## monazite NdPO4, neutral neodymium monovacancy, Nd-rich
DFT (r2SCAN) results
formation energy before geometry optimization: 17.28 eV
net magnetic moment change without the 4f contribution: 3 μ_B

## WC-type MoN (P-6m2)
DFT (r2SCAN) results
elongation of the equilibrium morphology: 1
Wulff shape flatness: 1.09
surface area fraction of the dominant form on the equilibrium crystal shape: 37 %
area-weighted mean surface energy from the Wulff construction: 1.75 J m⁻²
E_form (5 nm NP): -0.267 eV/atom
ECS sphericity: 0.96

## α-Nd2S3, at 600 K
DFT (r2SCAN) results
κ_L along a in a single 100 nm grain: 1.1 W/m·K
κ_L ∥ b (within one 100 nm grain): 1.6 W/m·K
lattice thermal conductivity κ_L of an individual 100 nm crystallite along the c axis: 0.91 W/m·K

## Fe3O2(BO3) ludwigite (Pnma)
r2SCAN+U results
distance to the convex hull: 0.0 meV per atom
density: 4.76 g cm⁻³
experimental value: Fe3O2(BO3) (paigeite, Pbam): density 4.7 g/cm³

## LaHfSbO6 (P-31c), at 300 K
DFT (r2SCAN) results
median mean free path of heat carriers: 29 nm
median velocity of the phonons responsible for heat conduction: 2.6 km s⁻¹
median τ_ph (heat carriers): 10 ps

## LiNiAl2O4 (C2/m)
r2SCAN+U results
maximum local magnetic moment: 0.95 μ_B
magnetization: 0.00 T
lowest energy among non-FM spin configurations, referenced to FM: -25 meV per magnetic atom

## MgScGaCl6 (P-31c)
r2SCAN+rVV10 results
average Bader volume per Mg atom: 5.5 Å3
average Bader volume per Sc atom: 9.6 Å3
average Bader volume per Ga atom: 23.3 Å3
average Bader volume per Cl atom: 31.6 Å3

## Ba2MgRhO6 (Fm-3m)
DFT (r2SCAN) results
elastic constant C11: 217 GPa
elastic constant C12: 86.5 GPa
elastic constant C44: 88.2 GPa

## Cu2Al2Te3Se (C2)
HSE06+D3 results
enthalpy of formation: -0.48 eV/atom

## MgPtZn (Amm2)
DFT (r2SCAN) results
plasma frequency: 5.88 eV
√⟨v_F²⟩: 9.19 ×10⁵ m/s
product of resistivity and mean free path: 13.5 ×10⁻¹⁶ Ω m²
smallest intraband plasma frequency: 5.03 eV
Drude plasma energy (maximum over directions): 6.88 eV
product of resistivity and electron mean free path along the most favourable axis: 10.1 ×10⁻¹⁶ Ω m²

## InAl3P2Sb2 (Cm)
DFT-PBEsol results
remark: without LO-TO splitting
highest optical phonon frequency at Γ: 425 cm^-1

## V5S8 (C2/m), +1% biaxial strain in the (100) plane
DFT (r2SCAN) results
total magnetic moment per atom: 0.69 μB per atom

## V4S9Br4 (P4/nmm)
r2SCAN+rVV10 results
pressure derivative of the band gap: 5.7 meV/GPa
theoretical change in band gap per unit volumetric strain: -0.10 eV
theoretical direct band gap deformation potential ∂E_g,dir/∂ln V: -0.10 eV
slope of ln(magnetic moment) vs. ln(volume): 0.38
bulk modulus under hydrostatic loading: 16.9 GPa

## C16H18Cl2N4 (P-1)
r2SCAN+rVV10 shifted to the HSE06 gap results
optical absorption edge at 1 μm⁻¹ (direct transitions only): 4.45 eV
theoretical absorption onset relative to the band gap: 0.25 eV
optical absorption edge at 10 μm⁻¹ (direct transitions only): 5.22 eV
α at 589 nm (direct transitions only): 0.00 per μm
ideal solar cell efficiency for a 0.5 μm thick absorber with direct absorption only: 0.0 %

## Sc4C3 (I-43d)
DFT (r2SCAN) results
static dielectric constant κ: 52.0

## stannite Cu2HgSnSe4 (I-42m)
r2SCAN + spin-orbit coupling results
remark: The undoped crystal's own electrons and holes change the coefficient by 10 μV/K or more up to 10¹⁹ per cm³ at 300 K, up to 10²⁰ at 600 K and up to 10²⁰ at 900 K, and the second set's often at heavier doping and lower temperature too. Those values, of which some even have their sign reversed, hang on the gap, and on giving electrons and holes the same relaxation time. r2SCAN can close a real gap
σ_aa/τ at zero doping and T = 300 K: 0.81 ×10¹⁸ per Ω m s
σ_aa/τ at zero doping and T = 600 K: 2.6 ×10¹⁸ per Ω m s
σ_aa/τ at zero doping and T = 900 K: 5.9 ×10¹⁸ per Ω m s
undoped conductivity σ along lattice vector c divided by scattering time τ at 300 K: 0.94 ×10¹⁸ per Ω m s
undoped conductivity σ along lattice vector c divided by scattering time τ at 600 K: 2.8 ×10¹⁸ per Ω m s
undoped conductivity σ along lattice vector c divided by scattering time τ at 900 K: 5.8 ×10¹⁸ per Ω m s